Calculated properties

1. Nb4Co4Si7 (#139): r2SCAN mean vibrational wavenumber of the Nb sublattice 189 cm-1, mean vibrational wavenumber of the Co sublattice 239 cm-1, mean vibrational wavenumber of the Si sublattice 333 cm-1
2. Na5Pr4Ge4O16F (#82): r2SCAN mean vibrational wavenumber of the Na sublattice 153 cm-1, mean vibrational wavenumber of the Pr sublattice 149 cm-1, mean vibrational wavenumber of the Ge sublattice 302 cm-1, mean vibrational wavenumber of the O sublattice 421 cm-1, mean vibrational wavenumber of the F sublattice 238 cm-1
3. RbSF5 (Pnma): r2SCAN mean vibrational wavenumber of the Rb sublattice 71 cm-1, mean vibrational wavenumber of the S sublattice 456 cm-1, mean vibrational wavenumber of the F sublattice 289 cm-1
4. Cu2CdSnTe3Se (#8): r²SCAN+rVV10 average phonon wavenumber 120 cm-1, equivalent Debye temperature for the first phonon frequency moment 230 K, width of the widest forbidden frequency range between phonon bands 14 cm-1, ZPE 22.3 meV/atom, constant-volume specific heat capacity at 298 K 0.235 kJ/(kg K)
5. Lu2O2S (P-3m1): r2SCAN mean vibrational wavenumber of the Lu sublattice 134 cm-1, mean vibrational wavenumber of the O sublattice 437 cm-1, mean vibrational wavenumber of the S sublattice 251 cm-1
6. CuMnIn2Te4 (I-42m): r²SCAN+rVV10 mean vibrational wavenumber of the Cu sublattice 116 cm-1, mean vibrational wavenumber of the Mn sublattice 151 cm-1, mean vibrational wavenumber of the In sublattice 103 cm-1, mean vibrational wavenumber of the Te sublattice 95 cm-1
7. Cs2Zr(IO3)6 (#148): r2SCAN mean vibrational wavenumber of the Cs sublattice 67 cm-1, mean vibrational wavenumber of the Zr sublattice 221 cm-1, mean vibrational wavenumber of the I sublattice 191 cm-1, mean vibrational wavenumber of the O sublattice 397 cm-1
8. NbFeRuAl (#216): r2SCAN mean vibrational wavenumber of the Nb sublattice 211 cm-1, mean vibrational wavenumber of the Fe sublattice 230 cm-1, mean vibrational wavenumber of the Ru sublattice 204 cm-1, mean vibrational wavenumber of the Al sublattice 316 cm-1
9. La3BeSbS7 (#173): r2SCAN mean vibrational wavenumber of the La sublattice 100 cm-1, mean vibrational wavenumber of the Be sublattice 426 cm-1, mean vibrational wavenumber of the Sb sublattice 126 cm-1, mean vibrational wavenumber of the S sublattice 210 cm-1
10. Y6RuO12 (#148): r2SCAN mean vibrational wavenumber of the Y sublattice 184 cm-1, mean vibrational wavenumber of the Ru sublattice 256 cm-1, mean vibrational wavenumber of the O sublattice 401 cm-1
11. CsCrO3Cl (#62): r2SCAN mean vibrational wavenumber of the Cs sublattice 54 cm-1, mean vibrational wavenumber of the Cr sublattice 410 cm-1, mean vibrational wavenumber of the Cl sublattice 167 cm-1, mean vibrational wavenumber of the O sublattice 419 cm-1
12. C8H18Cl4Si2 (#2): r²SCAN+rVV10 mean vibrational wavenumber of the Si sublattice 421 cm-1, mean vibrational wavenumber of the C sublattice 757 cm-1, mean vibrational wavenumber of the H sublattice 1627 cm-1, mean vibrational wavenumber of the Cl sublattice 171 cm-1
13. Sr2ZnPtO6 (#148): r2SCAN average phonon wavenumber 282 cm-1, equivalent Debye temperature for the first phonon frequency moment 540 K, width of the widest forbidden frequency range between phonon bands 67 cm-1, ZPE 52.4 meV/atom, constant-volume specific heat capacity at 298 K 0.391 kJ/(kg K)
14. Ca5Al2Sb6 (#55): r²SCAN+rVV10 mean vibrational wavenumber of the Ca sublattice 157 cm-1, mean vibrational wavenumber of the Al sublattice 248 cm-1, mean vibrational wavenumber of the Sb sublattice 105 cm-1
15. Nb4GaC3 (#194): r2SCAN mean vibrational wavenumber of the Nb sublattice 213 cm-1, mean vibrational wavenumber of the Ga sublattice 141 cm-1, mean vibrational wavenumber of the C sublattice 590 cm-1
16. K2NbF7 (#14): r2SCAN mean vibrational wavenumber of the K sublattice 129 cm-1, mean vibrational wavenumber of the Nb sublattice 284 cm-1, mean vibrational wavenumber of the F sublattice 303 cm-1